DFT results

DFT-r2SCAN gives monoclinic Ca3Cu4Si2 (No. 5) a unit-cell volume (Z = 4) of 657.4 Å³.